First-principles data

Q: What does r²SCAN+DMFT at 600 K with a fixed double counting, paramagnetic, with an assumed rate for phonons give for Ti3TaCo8 (space group R3m, rhombohedral) (remark: with mostly assumed scattering)?
A: The ρ(T = 600 K) calculated within DMFT is 52 μΩ·cm and the thermopower at 600 K from DMFT is -11.1 μV/K.